Within DFT-r2SCAN, Pt5ZnAl2 (Cmmm) is found to have a plasma frequency of 3.09 eV, a root-mean-square Fermi velocity of 6.13 ×10⁵ m/s, a ρλ of 32.9 ×10⁻¹⁶ Ω m², a smallest intraband plasma frequency of 2.80 eV, a highest plasma frequency ω_p in any direction of 3.61 eV and a product of bulk resistivity and mean free path (ρ_0λ) along the optimal axis of 26.6 ×10⁻¹⁶ Ω m². AgAuAl2Te4 (I-4) was studied in r2SCAN+rVV10, where its C16 equals -0.4 GPa.